DFT results

When CaAg2SiTe4 (I222) is calculated with r2SCAN+rVV10, the plasma frequency ωp is 0.53 eV, the √⟨v_F²⟩ is 3.35 ×10⁵ m/s, the figure of merit ρ0λ is 625 ×10⁻¹⁶ Ω m², the ħω_p,min is 0.39 eV, the maximum plasma frequency is 0.60 eV and the product of resistivity and electron mean free path along the most favourable axis is 522 ×10⁻¹⁶ Ω m².